First-principles data

## RuAgAs (P4/nmm)
DFT (r2SCAN) results
energy above the convex hull: 83 meV atom⁻¹
E_coh: 4.15 eV atom⁻¹
electronic density of states at the Fermi level N(EF): 0.21 per eV per atom
γ_band: 1.50 mJ/(mol K²)
crystallographic density Dx: 9.27 g/cm^3

## Ba2Nb5O9 (P4/mmm), +0.75% biaxial strain in the (100) plane
PBEsol+DMFT results
Sommerfeld constant: 9.20 mJ/(mol K²)

## TiTaZnC (R3m, #160)
PBEsol+DMFT results
Sommerfeld constant: 7.456 mJ/(mol K²)

## NiPtIr₆ (P4/nmm, #129)
PBEsol+DMFT results
Sommerfeld constant: 28.752 mJ/(mol K²)

## Zr2GeSiSe2 (P-4m2)
DFT (r2SCAN) results
energy above the convex hull: 5 meV atom⁻¹
E_coh: 5.35 eV atom⁻¹
electronic density of states at the Fermi level N(EF): 0.10 per eV per atom
γ_band: 1.38 mJ/(mol K²)
crystallographic density Dx: 6.44 g/cm^3

## TaRuTe₄ (Pmn2₁, #31)
r²SCAN+rVV10 results
energy above the convex hull: 26 meV atom⁻¹
E_coh: 4.57 eV atom⁻¹
electronic density of states at the Fermi level N(EF): 0.45 per eV per atom
γ_band: 6.36 mJ/(mol K²)
crystallographic density Dx: 8.45 g/cm^3
formation energy E_f calculated with spin–orbit coupling (SOC): -0.394 eV atom⁻¹

## La₈IrPt₃Te₄ (R3̄m, #166)
r²SCAN+rVV10 results
energy above the convex hull: 37 meV atom⁻¹
E_coh: 5.82 eV atom⁻¹
electronic density of states at the Fermi level N(EF): 0.58 per eV per atom
γ_band: 21.8 mJ/(mol K²)
crystallographic density Dx: 8.15 g/cm^3
formation energy E_f calculated with spin–orbit coupling (SOC): -1.438 eV atom⁻¹

## NiRuPt₂ (Pmmm, #47)
DFT (r2SCAN) results
energy above the convex hull: 83 meV atom⁻¹
E_coh: 5.59 eV atom⁻¹
electronic density of states at the Fermi level N(EF): 1.09 per eV per atom
γ_band: 10.28 mJ/(mol K²)
crystallographic density Dx: 16.47 g/cm^3
formation energy E_f calculated with spin–orbit coupling (SOC): -0.011 eV atom⁻¹

## Hf₆ON (P3̄1c, #163)
DFT (r2SCAN) results
energy above the convex hull: 4 meV atom⁻¹
E_coh: 6.98 eV atom⁻¹
electronic density of states at the Fermi level N(EF): 0.61 per eV per atom
γ_band: 11.52 mJ/(mol K²)
crystallographic density Dx: 13.26 g/cm^3
formation energy E_f calculated with spin–orbit coupling (SOC): -1.254 eV atom⁻¹

## V₂InGe (P4/mmm, #123)
PBEsol+DMFT results
Sommerfeld constant: 9.132 mJ/(mol K²)

## Ag₂HfGeO₅ (Pnma, #62)
PET-MAD, harmonic, on a structure that the potential relaxed and DFT didn't results
ω_upper/ω_lower of the lowest phonon gap (MLIP, 1 if none): 1
vibrational zero-point energy calculated with a machine learning force field: 63.4 meV atom⁻¹
vibrational contribution to the entropy at T = 298 K (ML potential): 201.6 J/(mol K)

## MoNi₂Pd (Pmmm, #47)
DFT (r2SCAN) results
energy above the convex hull: 89 meV atom⁻¹
E_coh: 4.73 eV atom⁻¹
electronic density of states at the Fermi level N(EF): 0.84 per eV per atom
γ_band: 7.92 mJ/(mol K²)
crystallographic density Dx: 10.39 g/cm^3

## BaMg₃Zn₂ (C2/m, #12)
DFT (r2SCAN) results
energy above the convex hull: 17 meV atom⁻¹
E_coh: 1.82 eV atom⁻¹
electronic density of states at the Fermi level N(EF): 0.61 per eV per atom
γ_band: 8.58 mJ/(mol K²)
crystallographic density Dx: 3.67 g/cm^3

## TaNbSe₆ (Pm, #6)
r²SCAN+rVV10, harmonic results
ω_upper/ω_lower of the lowest phonon gap (r2SCAN, 1 if none): 1
vibrational zero-point energy at the r²SCAN level: 29.5 meV atom⁻¹
lattice vibrational entropy (r2SCAN, T = 298 K): 276.8 J/(mol K)

## molybdenum hemicarbide (Mo2C) (P3̄m1, #164)
DFT (r2SCAN) results
vibrational entropy S_vib at T = 50 K: 2.4 J/(mol K)
vibrational entropy S_vib at T = 100 K: 15.0 J/(mol K)
vibrational entropy S_vib at T = 200 K: 42.0 J/(mol K)
vibrational entropy S_vib at T = 298 K: 63.9 J/(mol K)
vibrational entropy S_vib at T = 600 K: 109.5 J/(mol K)
vibrational entropy S_vib at T = 1000 K: 146.1 J/(mol K)
lab value: Mo2C (orthorhombic, Pbcn): standard entropy = 65.8 J/(mol K) (298 K)

## FeIr₇ (Fm3̄m, #225), at 15 GPa
PBEsol+DMFT results
remark: not the ground state
Sommerfeld constant: 23.896 mJ/(mol K²)

## Cu₁₁Sb₃ with 2/22 substitution of Cu atoms by Pd
DFT (r2SCAN) results
volume change on formation from the elements: -11.47 %
ΔHf: 0.0230 eV/atom
energy above the convex hull of competing phases: 0.0977 eV/atom

## CoSnNbO₆ (P321, #150)
PET-MAD, harmonic, at constant volume, on a structure that the potential relaxed and DFT didn't results
lattice specific heat Cv at 298 K (harmonic phonons, ML potential): 164.7 J/(mol K)

## AlBN₂ (Pmn2₁, #31)
DFT-PBEsol results
lowest Γ-point phonon frequency excluding acoustic modes (imaginary reported as negative): 280.1 1/cm
average linear thermal expansion coefficient at 300 K: 3.231 ×10⁻⁶ K⁻¹
Grüneisen γ(300 K): 0.919
CP(T = 300 K): 51.40 J/(mol K)
entropy at 298.15 K: 30.668 J/(mol K)

## Ca8In2Ge (C2/m)
DFT (r2SCAN) results
energy above the convex hull: 39 meV atom⁻¹
E_coh: 2.74 eV atom⁻¹
electronic density of states at the Fermi level N(EF): 0.38 per eV per atom
γ_band: 9.8 mJ/(mol K²)
crystallographic density Dx: 2.92 g/cm^3

## SrCaPd₂Al₄ (Amm2, #38)
DFT (r2SCAN) results
energy above the convex hull: 12 meV atom⁻¹
E_coh: 3.98 eV atom⁻¹
electronic density of states at the Fermi level N(EF): 0.41 per eV per atom
γ_band: 7.76 mJ/(mol K²)
crystallographic density Dx: 4.36 g/cm^3

## MgTi3V5O16 (P1)
DFT (r2SCAN) results
energy above the convex hull: 79 meV atom⁻¹
E_coh: 6.25 eV atom⁻¹
electronic density of states at the Fermi level N(EF): 0.13 per eV per atom
γ_band: 7.8 mJ/(mol K²)
crystallographic density Dx: 4.18 g/cm^3

## iron tribromide (FeBr3) (R3̄, #148)
r²SCAN+U+rVV10 results
vibrational entropy S_vib at T = 50 K: 26.0 J/(mol K)
vibrational entropy S_vib at T = 100 K: 66.8 J/(mol K)
vibrational entropy S_vib at T = 200 K: 125.2 J/(mol K)
vibrational entropy S_vib at T = 298 K: 162.8 J/(mol K)
vibrational entropy S_vib at T = 600 K: 230.8 J/(mol K)
vibrational entropy S_vib at T = 1000 K: 281.6 J/(mol K)
lab value: standard entropy = 173.6 J/(mol K) (298 K)

## Ca₅Pt₂Ag (I4/mcm, #140)
DFT (r2SCAN) results
energy above the convex hull: 0.0 meV atom⁻¹
E_coh: 3.77 eV atom⁻¹
electronic density of states at the Fermi level N(EF): 0.63 per eV per atom
γ_band: 11.84 mJ/(mol K²)
crystallographic density Dx: 5.36 g/cm^3
formation energy E_f calculated with spin–orbit coupling (SOC): -0.666 eV atom⁻¹

## YSc2In (Immm)
DFT (r2SCAN) results
energy above the convex hull: 81 meV atom⁻¹
E_coh: 3.94 eV atom⁻¹
electronic density of states at the Fermi level N(EF): 0.92 per eV per atom
γ_band: 8.64 mJ/(mol K²)
crystallographic density Dx: 4.70 g/cm^3

## MgHgSe2 (Pmn21)
r²SCAN+rVV10 results
isochoric molar heat capacity at 50 K: 41.2 J/(mol K)
isochoric molar heat capacity at 100 K: 68.4 J/(mol K)
isochoric molar heat capacity at 200 K: 88.8 J/(mol K)
isochoric molar heat capacity at 298 K: 94.4 J/(mol K)
isochoric molar heat capacity at 600 K: 98.4 J/(mol K)
isochoric molar heat capacity at 1000 K: 99.2 J/(mol K)

## Ca₂Pt₅Si₃ (Ibam, #72)
DFT (r2SCAN) results
energy above the convex hull: 17 meV atom⁻¹
E_coh: 5.67 eV atom⁻¹
electronic density of states at the Fermi level N(EF): 0.52 per eV per atom
γ_band: 12.3 mJ/(mol K²)
crystallographic density Dx: 10.63 g/cm^3
formation energy E_f calculated with spin–orbit coupling (SOC): -0.989 eV atom⁻¹

## Sr₂NiAuAl₄ (Amm2, #38), (001) in-plane biaxial strain of -3%
PBEsol+DMFT results
Sommerfeld constant: 9.632 mJ/(mol K²)

## CaPtAu2 (P4/mmm)
DFT (r2SCAN) results
energy above the convex hull: 99 meV atom⁻¹
E_coh: 4.26 eV atom⁻¹
electronic density of states at the Fermi level N(EF): 0.16 per eV per atom
γ_band: 1.56 mJ/(mol K²)
crystallographic density Dx: 14.29 g/cm^3
formation energy E_f calculated with spin–orbit coupling (SOC): -0.595 eV atom⁻¹

## Y5PdGa2 (Pbam)
DFT (r2SCAN) results
energy above the convex hull: 50 meV atom⁻¹
E_coh: 4.39 eV atom⁻¹
electronic density of states at the Fermi level N(EF): 0.63 per eV per atom
γ_band: 11.92 mJ/(mol K²)
crystallographic density Dx: 5.58 g/cm^3

## B19 TiAu, uniaxial strain ε = -0.75% along [010]
PBEsol+DMFT results
Sommerfeld constant: 15.468 mJ/(mol K²)

## MgCu₂In (Fm3̄m, #225)
DFT (r2SCAN) results
lowest Γ-point phonon frequency excluding acoustic modes (imaginary reported as negative): 112.1 1/cm
average linear thermal expansion coefficient at 300 K: 20.05 ×10⁻⁶ K⁻¹
Grüneisen γ(300 K): 2.216
CP(T = 300 K): 99.32 J/(mol K)
entropy at 298.15 K: 150.68 J/(mol K)